Simulation summary

crystal & space group & functional & remark & total magnetic moment per formula unit [μB] \\
\hline
ThIrPtB (thorium iridium platinum boride) & P3₂12, no. 153 & r²SCAN & - & 0.00 \\
MnVO₅P & P-1, no. 2 & r2SCAN+U & - & 0.00 \\
Th₅N₄H₈ & R-3m, no. 166 & r²SCAN & - & 0.00 \\
intermetallic MnFeNi₆ & P4/mmm, no. 123 & PBE & - & 10.08 \\
TiCr2H6 & I4/mmm & r²SCAN & - & 6.00 \\
Re3Se4Te2 & P-3m1 & PBEsol & another spin order may be lower & 2.88 \\
Rb₃MnF₇ (rubidium manganese fluoride) & P4/mbm, no. 127 & r2SCAN+U & - & 3.00 \\
intermetallic Co₂Ni & Pnma, no. 62 & vdW-DF2 & - & 3.75 \\